First-principles data

Task: estimate the G0W0+BSE result for CS14 [R-3m] (at 4 GPa).
Answer: lowest direct exciton binding energy 0.660 eV, excitation energy of the lowest-lying bright excitonic state 3.114 eV and RI at 589 nm (incl. excitons) 2.629

Q: What does r²SCAN+rVV10 give for Sb2TeSe2 [R3m]?
A: The dν/dP of the highest-wavenumber mode is 2.4 cm-1/GPa, the Grüneisen parameter γi of the highest-wavenumber mode is 0.39, the lowest mode Grüneisen constant from 50 cm-1 upwards is 0.17 and the incompressibility is 31 GPa.

Task: estimate the r²SCAN shifted to the HSE06 gap result for KCe(NH2)4 [C2/c].
Answer: zero-frequency electronic refractive index 1.61, high-frequency relative permittivity 2.60, optical constant n at 589 nm 1.63, birefringence in the long-wavelength limit 0.026, birefringence at 589 nm 0.032 and direct optical absorption onset E_onset at 1 μm⁻¹ 3.32 eV

Q: What does r2SCAN give for calcium rhodium aluminum boride (Ca2Rh5AlB2) [P4/mbm]?
A: The real part ε1 of the complex permittivity for 633 nm light is 2.3 and the imaginary part of the dielectric function at 633 nm is 15.

Q: What does r2SCAN give for intermetallic Sc3PdSn3 [C2/m]?
A: The principal EFG component Vzz at the Pd site is 4.82 ×10²¹ V/m², the ηQ(Pd) is 0.12, the magnitude of the Pd quadrupole coupling constant is 76.9 MHz and the highest zero-field quadrupole resonance frequency of the Pd nuclei is 23.0 MHz.

Q: What does r2SCAN give for scandium tungsten carbide (Sc2W2C3) [C2/m]?
A: The shear modulus of elasticity is 128 GPa, the Young's modulus is 309 GPa, the Poisson ratio is 0.21, the calculated density is 9.05 g/cm^3, the B is 159 GPa and the universal anisotropy is 0.71.

Task: estimate the r2SCAN result for intermetallic CuAuZn6 [P-1].
Answer: density of states at the Fermi energy 0.23 per eV per atom

Q: What does HSE06 give for rubidium molybdenum fluoride (RbMoF6) [R-3]?
A: The largest local magnetic moment (spin contribution) is 0.614 μ_B.

Q: What does r2SCAN give for Ru2PdZn9 [P4/mmm]?
A: The ε2 at 3 eV excluding the intraband (Drude) term is 11 and the ε2 at 5 eV excluding the intraband (Drude) term is 10.

Q: What does HSE06 give for K3UF7 [I41/a]?
A: The computed Eg^dir is 3.77 eV.

Q: What does r2SCAN give for SrCaSi2P4 [I-4]?
A: The valence-band separation Ev1 − Ev2 is 1.08 eV.

Task: estimate the r2SCAN result for B2 ZrCo.
Answer: average Bader charge of Zr 1.36 e and average Bader charge of Co -1.36 e

Q: What does r2SCAN give for VNi12Ge3 [P4/mmm]?
A: The ε2 at 3 eV excluding the intraband (Drude) term is 13 and the ε2 at 5 eV excluding the intraband (Drude) term is 7.8.

Q: What does r2SCAN give for sodium silver bromide (NaAg4Br5) [I4/mmm] (-0.8% biaxial strain in the (001) plane)?
A: The lowest ω_opt(Γ) (< 0 if imaginary) is 21.49 cm-1.

Q: What does r²SCAN+rVV10 give for amorphous Ga62In38 oxide (remark: a learned potential made the glass)?
A: The phonon heat capacity Cv(100 K) in the harmonic approximation is 0.185 kJ/(kg K), the phonon heat capacity Cv(150 K) in the harmonic approximation is 0.272 kJ/(kg K), the phonon heat capacity Cv(200 K) in the harmonic approximation is 0.340 kJ/(kg K), the phonon heat capacity Cv(250 K) in the harmonic approximation is 0.390 kJ/(kg K), the phonon heat capacity Cv(300 K) in the harmonic approximation is 0.428 kJ/(kg K) and the phonon heat capacity Cv(400 K) in the harmonic approximation is 0.476 kJ/(kg K).

Q: What does r2SCAN give for Ca3FeN3 [Cmcm]?
A: The E_form is -0.93 eV atom⁻¹.

Q: What does LDA+SOC give for a neutral Al interstitial in CoPt2Al4 [R-3m] (28-atom cell)?
A: The density of states N(E) averaged over approximately EF ± 0.4 eV is 0.354 states/eV per atom, the total magnetic moment per cell is 0.002 μ_B and the largest local magnetic moment (spin contribution) is 0.003 μ_B.

Q: What does r²SCAN+U give for Mn2Ta2O7 [C2/m]?
A: The stiffness coefficient c46 is 3.5 GPa.

Q: What does PET-MAD-S 1.6 (machine-learned potential) give for FrCsAt2 [P4/mmm]?
A: The B0 is 7 GPa.

Q: What does r2SCAN give for Ba2MoO3F4 [Cc]?
A: The phonon frequency ω of the mode with the highest Raman intensity is 928 cm-1, the percentage contribution of the strongest mode to the total integrated Raman intensity is 16, the Raman scattering efficiency S of the strongest mode is 190 ×10⁻⁹ per cm per sr, the summed Raman efficiency ΣS_i (all peaks) is 1200 ×10⁻⁹ per cm per sr and the Tr(ε∞)/3 is 3.10.

Task: estimate the r2SCAN result for NaInSe2 [R-3m] (at 300 K).
Answer: median mean free path of heat-carrying phonons 6.3 nm, median speed of heat-carrying phonons 1.8 km s⁻¹ and median phonon scattering time for heat-carrying modes 3.8 ps

Q: What does r²SCAN+U give for manganese chromium oxide (Mn3Cr3O8) [C2/m] (at 300 K)?
A: The κ_lat is 23 W m-1 K-1, the lattice thermal conductivity without isotope scattering is 23 W m-1 K-1, the lattice contribution to the thermal conductivity with 100 nm grains is 11 W m-1 K-1, the lattice contribution to the thermal diffusivity is 7.9 mm²/s, the CV is 2.85 MJ/(m³ K) and the heat-capacity-weighted phonon–phonon linewidth in per cent of frequency is 0.82.

Task: estimate the r2SCAN result for gold bismuth oxide (AuBiO2) [P6_3/mmc].
Answer: E_form -0.76 eV atom⁻¹

Task: estimate the r2SCAN result for RbBS3 [P21/c].
Answer: RMS atomic displacement (S, a axis, 298 K) 0.143 Å, RMS atomic displacement (S, b axis, 298 K) 0.138 Å and root mean square atomic displacement (S, ∥ c, 298 K) 0.122 Å

Task: estimate the r2SCAN result for C14 WBe2 [P63/mmc].
Answer: stiffness coefficient c11 479 GPa, stiffness coefficient c12 96.6 GPa, stiffness coefficient c13 107 GPa, stiffness coefficient c33 470 GPa and stiffness coefficient c44 182 GPa

Q: What does r²SCAN+rVV10 give for intermetallic ThRhBi [F-43m]?
A: The E_form is -0.96 eV atom⁻¹.

Q: What does r2SCAN give for the Zn 2p XPS peak of LiNbO3-type ZnGeO3 (reference: zinc, in space group 194)?
A: The EB measured from E_VBM is 1019.70 eV, the XPS chemical shift is -2.10 eV, the initial-state shift is -4.32 eV and the final-state relaxation component of ΔBE is 2.22 eV.

Q: What does r2SCAN give for cesium potassium calcium fluoride (CsKCaF4) [I4mm]?
A: The energy above hull (E_hull) is 46 meV atom⁻¹, the cohesive energy (E_coh) is 4.48 eV atom⁻¹ and the calculated density is 3.42 g/cm^3.

Task: estimate the r²SCAN+U result for tin vanadium fluoride (Sn2VF6) [P-3m1].
Answer: size of the spin moment per vanadium atom with spin-orbit interaction included 2.31 μ_B

Q: What does HSE06 give for yttrium indium titanium telluride (Y3In3TiTe8) [R-3m]?
A: The max abs(m) in Ti atomic spheres is 0.88 μ_B.

Task: estimate the r2SCAN result for yttrium nickel phosphide (YNiP) [P6_3/mmc].
Answer: phonon energy at which the cumulative resistivity at 77 K reaches 50% of its total 17 meV

Task: estimate the r²SCAN+rVV10 result for C18H14N4O2 [P-1].
Answer: N 2p electron count per atom (filled states) 3.6 and centroid of the occupied N 2p PDOS (E_VBM = 0) -4.81 eV